| formula | space group | system | theory | remark | result |
|---|---|---|---|---|---|
| CsHg2TlTe2Se2 | C2, No. 5 | - | PBEsol+D3(BJ) | - | calculated VBM–CBM gap 0.9 eV |
| Hf6Fe5Cu | Immm, No. 71 | - | PBEsol+DMFT at 600 K with a fixed double counting | - | smaller of the magnetic-ion shares of the valence and conduction band edge states in DMFT, taken as 0 when no gap exists or a wide band sets it 0.00 % |
| CrSiO2 | P2/c, No. 13 | - | r2SCAN+U | - | shear modulus G 90.8 GPa; modulus of elasticity in tension 227 GPa; Poisson's ratio σ 0.25; ρ 4.36 g cm⁻³; bulk modulus 149 GPa; universal anisotropy index (5G_V/GR + KV/KR − 6) 0.68 |
| Cs3Hg2MnCl9 | R-3m, No. 166 | - | HSE06 | - | largest absolute integrated magnetization in any Mn atomic sphere 4.51 Bohr magnetons |
| tetragonal MoO2 (100) with a MAX-phase Ti2GaN (0001) overlayer | - | - | r2SCAN+rVV10 | - | separation work 4.83 J m-2; minimum distance across the interface d_min 1.94 Å; contact potential difference Φ(film) − Φ(substrate) -1.39 eV |
| CsPuF5 | C2/c, No. 15 | - | r2SCAN | - | local magnetic moment on Pu 3.45 Bohr magnetons |
| Sr2Pt4AgIn3 | P-4m2, No. 115 | - | r2SCAN | - | colour parameter L* 81; CIE 1976 a* coordinate 0.00; CIE 1976 b* coordinate 7; chroma in the CIE L*a*b* colour space 7 |
| C6H7N3O | C2/c, No. 15 | - | r2SCAN+rVV10 | - | C 2p PDOS per atom integrated over occupied states 2.7; barycentre of the filled part of the C 2p band referenced to the valence band edge Ev -5.25 eV; H 1s PDOS per atom integrated over occupied states 0.6; barycentre of the filled part of the H 1s band referenced to the valence band edge Ev -6.41 eV; O 2p PDOS per atom integrated over occupied states 4.7; barycentre of the filled part of the O 2p band referenced to the valence band edge Ev -2.96 eV |
| SrNiF4 | P21/c | - | r2SCAN+U | - | mean Sr Bader volume 16.7 Å3; mean Ni Bader volume 8.8 Å3; mean F Bader volume 14.0 Å3 |
| YAu7Al5 | Imm2, No. 44 | - | r2SCAN | - | real part of the relative permittivity at 633 nm -14; imaginary part of the relative permittivity at 633 nm 23 |
| cubic diamond (C) | - | defect pair of a vacancy and an Al substitutional (V_C–Al_C) | HSE06 | Al_C–v_C(-3) may not be converged | net spin magnetic moment ms at defect charge -3 0 Bohr magnetons |
| RbTe | Pbam, No. 55 | - | PBEsol | - | cell volume per atom 38 A^3/atom |